Simulation summary

Within r²SCAN+rVV10, trigonal Br₂Fr₃I in P3̄m1, #164 is found to have a mean net atomic charge of Fr from Bader analysis of 0.83 e, a mean net atomic charge of I from Bader analysis of -0.81 e and a mean net atomic charge of Br from Bader analysis of -0.84 e. trigonal AsBaCrO₆ in P312, #149 was studied in r²SCAN+U, where its mean net atomic charge of Ba from Bader analysis equals 1.71 e, its mean net atomic charge of Cr from Bader analysis equals 2.19 e, its mean net atomic charge of As from Bader analysis equals 2.86 e and its mean net atomic charge of O from Bader analysis equals -1.13 e. Within DFT-r2SCAN, cubic O₆OsRa₂ in Fm3̄m, #225 is found to have a mean net atomic charge of Ra from Bader analysis of 1.71 e, a mean net atomic charge of Os from Bader analysis of 2.92 e and a mean net atomic charge of O from Bader analysis of -1.06 e. Within DFT-r2SCAN, tetragonal BiCa₂Pd₄Sb₃ in P4̄m2, #115 is found to have a mean net atomic charge of Ca from Bader analysis of 1.47 e, a mean net atomic charge of Pd from Bader analysis of -0.69 e, a mean net atomic charge of Bi from Bader analysis of 0.20 e and a mean net atomic charge of Sb from Bader analysis of -0.13 e. monoclinic Ca₄NPd in C2/c, #15 was studied in DFT-r2SCAN, where its mean net atomic charge of Ca from Bader analysis equals 1.21 e, its mean net atomic charge of Pd from Bader analysis equals -2.72 e and its mean net atomic charge of N from Bader analysis equals -2.11 e. C6H18F4GeP2 in P21/c was studied in r²SCAN+rVV10, where its mean net atomic charge of Ge from Bader analysis equals 2.26 e, its mean net atomic charge of C from Bader analysis equals -0.72 e, its mean net atomic charge of P from Bader analysis equals 1.87 e, its mean net atomic charge of H from Bader analysis equals 0.08 e and its mean net atomic charge of F from Bader analysis equals -0.77 e. Within DFT-r2SCAN, monoclinic Ag₂Ba₅Rh in C2/c, #15 is found to have a mean net atomic charge of Ba from Bader analysis of 0.94 e, a mean net atomic charge of Rh from Bader analysis of -1.76 e and a mean net atomic charge of Ag from Bader analysis of -1.48 e. tetragonal F₆KRb₂Rh in I4/m, #87 was studied in DFT-r2SCAN, where its mean net atomic charge of Rb from Bader analysis equals 0.92 e, its mean net atomic charge of K from Bader analysis equals 0.89 e, its mean net atomic charge of Rh from Bader analysis equals 1.65 e and its mean net atomic charge of F from Bader analysis equals -0.73 e. Within r²SCAN+rVV10, trigonal Cl₆NaPoRb in P312, #149 is found to have a mean net atomic charge of Rb from Bader analysis of 0.89 e, a mean net atomic charge of Na from Bader analysis of 0.88 e, a mean net atomic charge of Po from Bader analysis of 2.04 e and a mean net atomic charge of Cl from Bader analysis of -0.63 e. Within DFT-r2SCAN, tetragonal FeRh₂Ta in P4/mmm, #123 is found to have a mean net atomic charge of Ta from Bader analysis of 1.43 e, a mean net atomic charge of Fe from Bader analysis of 0.30 e and a mean net atomic charge of Rh from Bader analysis of -0.87 e. Within r²SCAN+rVV10, RbK2LiI4 in Cmcm is found to have a mean net atomic charge of Rb from Bader analysis of 0.85 e, a mean net atomic charge of K from Bader analysis of 0.82 e, a mean net atomic charge of Li from Bader analysis of 0.89 e and a mean net atomic charge of I from Bader analysis of -0.85 e. orthorhombic Ni₂Zr₃ in Immm, #71 was studied in DFT-r2SCAN, where its mean net atomic charge of Zr from Bader analysis equals 1.08 e and its mean net atomic charge of Ni from Bader analysis equals -1.62 e. Within DFT-r2SCAN, monoclinic Li₂Se₃U in C2/m, #12 is found to have a mean net atomic charge of Li from Bader analysis of 0.91 e, a mean net atomic charge of U from Bader analysis of 1.96 e and a mean net atomic charge of Se from Bader analysis of -1.26 e. La3Pd7Si4 in C2/m was studied in DFT-r2SCAN, where its mean net atomic charge of La from Bader analysis equals 1.55 e, its mean net atomic charge of Pd from Bader analysis equals -0.67 e and its mean net atomic charge of Si from Bader analysis equals 0.00 e. Within r²SCAN+rVV10, In2SnBi2 in C2/m is found to have a mean net atomic charge of In from Bader analysis of 0.14 e, a mean net atomic charge of Sn from Bader analysis of -0.02 e and a mean net atomic charge of Bi from Bader analysis of -0.13 e. Within r²SCAN+rVV10, monoclinic Sb₄Se₃Te₃ in Cm, #8 is found to have a mean net atomic charge of Sb from Bader analysis of 0.79 e, a mean net atomic charge of Te from Bader analysis of -0.34 e and a mean net atomic charge of Se from Bader analysis of -0.71 e. Within DFT-r2SCAN, orthorhombic Al₄Ir₂Y in Pnma, #62 is found to have a mean net atomic charge of Y from Bader analysis of 1.64 e, a mean net atomic charge of Ir from Bader analysis of -4.06 e and a mean net atomic charge of Al from Bader analysis of 1.62 e. Within r²SCAN+rVV10, trigonal As₄Ba₃Cu₂Zn₂ in P3̄m1, #164 is found to have a mean net atomic charge of Ba from Bader analysis of 1.29 e, a mean net atomic charge of Cu from Bader analysis of -0.08 e, a mean net atomic charge of Zn from Bader analysis of 0.54 e and a mean net atomic charge of As from Bader analysis of -1.20 e. Within DFT-r2SCAN, CaZn6Ge2 in P4/mmm is found to have a mean net atomic charge of Ca from Bader analysis of 1.40 e, a mean net atomic charge of Zn from Bader analysis of 0.05 e and a mean net atomic charge of Ge from Bader analysis of -0.85 e. Sc3RuRh2Al3 in P-62m was studied in DFT-r2SCAN, where its mean net atomic charge of Sc from Bader analysis equals 1.54 e, its mean net atomic charge of Ru from Bader analysis equals -3.24 e, its mean net atomic charge of Rh from Bader analysis equals -2.41 e and its mean net atomic charge of Al from Bader analysis equals 1.14 e. Within r²SCAN+rVV10, monoclinic CeLiSr₂Te₄ in P2/m, #10 is found to have a mean net atomic charge of Li from Bader analysis of 0.91 e, a mean net atomic charge of Sr from Bader analysis of 1.47 e, a mean net atomic charge of Ce from Bader analysis of 1.72 e and a mean net atomic charge of Te from Bader analysis of -1.39 e. orthorhombic Ag₇CaGa₅ in Imm2, #44 was studied in DFT-r2SCAN, where its mean net atomic charge of Ca from Bader analysis equals 1.42 e, its mean net atomic charge of Ag from Bader analysis equals -0.24 e and its mean net atomic charge of Ga from Bader analysis equals 0.05 e. monoclinic CaO₆W₂ in C2/m, #12 was studied in r²SCAN+U, where its mean net atomic charge of Ca from Bader analysis equals 1.68 e, its mean net atomic charge of W from Bader analysis equals 2.86 e and its mean net atomic charge of O from Bader analysis equals -1.23 e. tetragonal Ga₂IrNi₉ in P4/mmm, #123 was studied in DFT-r2SCAN, where its mean net atomic charge of Ni from Bader analysis equals -0.04 e, its mean net atomic charge of Ir from Bader analysis equals -0.50 e and its mean net atomic charge of Ga from Bader analysis equals 0.43 e. Within DFT-r2SCAN, La4Pt in I4/m is found to have a mean net atomic charge of La from Bader analysis of 0.54 e and a mean net atomic charge of Pt from Bader analysis of -2.16 e. tetragonal CuNb₂Pd in P4/mmm, #123 was studied in DFT-r2SCAN, where its mean net atomic charge of Nb from Bader analysis equals 0.77 e, its mean net atomic charge of Pd from Bader analysis equals -1.05 e and its mean net atomic charge of Cu from Bader analysis equals -0.48 e. tetragonal Ga₂TiV in P4/mmm, #123 was studied in DFT-r2SCAN, where its mean net atomic charge of Ti from Bader analysis equals 1.05 e, its mean net atomic charge of V from Bader analysis equals 0.51 e and its mean net atomic charge of Ga from Bader analysis equals -0.78 e. Within DFT-r2SCAN, ZnAl in Cm is found to have a mean net atomic charge of Zn from Bader analysis of -0.36 e and a mean net atomic charge of Al from Bader analysis of 0.36 e. CaPt3B in P-6m2 was studied in DFT-r2SCAN, where its mean net atomic charge of Ca from Bader analysis equals 1.41 e, its mean net atomic charge of Pt from Bader analysis equals -0.61 e and its mean net atomic charge of B from Bader analysis equals 0.42 e. orthorhombic La₂NPd in Cmcm, #63 was studied in DFT-r2SCAN, where its mean net atomic charge of La from Bader analysis equals 1.50 e, its mean net atomic charge of Pd from Bader analysis equals -1.18 e and its mean net atomic charge of N from Bader analysis equals -1.82 e. Within DFT-r2SCAN, tetragonal BLiSi₂ in P4₂/nmc, #137 is found to have a mean net atomic charge of Li from Bader analysis of 0.88 e, a mean net atomic charge of Si from Bader analysis of 0.66 e and a mean net atomic charge of B from Bader analysis of -2.19 e. Within DFT-r2SCAN, monoclinic Ag₂Ba₂Ga₃ in C2/m, #12 is found to have a mean net atomic charge of Ba from Bader analysis of 1.15 e, a mean net atomic charge of Ag from Bader analysis of -0.56 e and a mean net atomic charge of Ga from Bader analysis of -0.39 e.